First-principles data

Gd3CI3 (P21/m), (001) surface, ending in 2 I over Gd / r2SCAN+rVV10 / moment within spheres of topmost atoms (Gd): 7.02 μB
Mg2Ru2Y (I4/mmm, no. 139) / LDA (remark: doubtful) / formation energy: 0.14 eV per atom
sudburyite (PdSb) (P63/mmc) / r2SCAN / bulk modulus: 115 GPa
C2H7B7ClIP2 (P21/c, no. 14) / r2SCAN+rVV10 / nearest neighbours (C–H): 1.09 Å / nearest neighbours (H–B): 1.18 Å / nearest neighbours (C–B): 1.61 Å / nearest neighbours (B–B): 1.73 Å / nearest neighbours (B–Cl): 1.79 Å / nearest neighbours (C–P): 1.87 Å
CaO3PdSr (C2/m, no. 12) / r2SCAN with spin–orbit coupling / valence spin splitting: 0.00 meV / valence spin splitting coefficient α: 0.00 eV Å / conduction spin splitting: 0.00 meV / conduction spin splitting coefficient α: 0.00 eV Å
Pd2Cu2AgAu2 (C2/m) / r2SCAN / electrons per atom (filled shells, Au 5d): 9.7 / band centre from the Fermi level (filled shells, Au 5d): -4.51 eV
Na3Ca2TcO6 (C2/m) / r2SCAN / electron density of states mass: 15 m_e / effective density of conduction states at 300 K: 1.4e+21 per cm³ / distance to the next conduction band of its spin: 2.94 eV / distance to the conduction bottom of the other spin: 0.77 eV / hole mass: 5.7 m_e / hole density of states mass: 7.1 m_e
Na2InGaS4 (I-42m) / PBEsol / elastic constant C13: 30.88 GPa / elastic constant C33: 70.21 GPa / elastic constant C44: 3.00 GPa / Poisson's ratio (Hill average): 0.410
Heusler Co2FeIn (Fm-3m, no. 225) / LDA / formation energy: 0.08 eV per atom
AuSn (Cmmm, no. 65) / PBEsol / longitudinal speed of sound in a polycrystal: 2.815 km/s / transverse speed of sound in a polycrystal: 0.644 km/s / elastic Debye temperature: 79.22 K
HgNaS (C2/m, no. 12), on the lattice of NaHgSe / PBEsol / elastic Debye temperature: 116.9 K
amorphous Ta0.6La0.23Al0.17O2.1 / r2SCAN with HSE06's shift (remark: a learned potential made the glass) / calculated Tauc gap: 4.833 eV / refractive index at 633 nm: 2.040
Ag4Li5Sb3 (10-13) (P3m1, no. 156) / r2SCAN / surface energy: 0.51 J/m²
LaO6SbZr (P312, no. 149) / r2SCAN+D3(BJ)-ATM / lowest optical phonon at the zone centre (negative if imaginary): 93.26 cm⁻¹ / mean electronic relative permittivity: 3.892 / long-wavelength refractive index (mean over directions): 1.973 / birefringence (extraordinary less ordinary index): -0.137
GdPdSb2 (P4/nmm, no. 129) / r2SCAN / sizes of spin moments (with spin-orbit coupling, Gd): 7.08 μB
C18H18N2 (P-1, no. 2) / r2SCAN+rVV10 / elastic constant (C44): 6.2 GPa / elastic constant (C55): 8.7 GPa / elastic constant (C66): 11.5 GPa / elastic constant (C14): -0.3 GPa / elastic constant (C15): -2.8 GPa / elastic constant (C16): 2.4 GPa